DFT results

DFT (r2SCAN) predicts that Zn2GaO2N (Cmc21) (temperature: 300, grain: 20) has a c-axis phonon thermal conductivity κph at T = 300 K (Boltzmann transport equation, r²SCAN meta-GGA) of 39.48 W m-1 K-1. DFT (r2SCAN) predicts that monoclinic AlGaS3 (Cc) has a rigidity modulus of 26.1 GPa, a modulus of elasticity of 63.2 GPa, a transverse contraction ratio of 0.21, a crystallographic density Dx of 2.92 g/cc, a bulk modulus under hydrostatic loading of 35.2 GPa and a universal elastic anisotropy index of 0.39.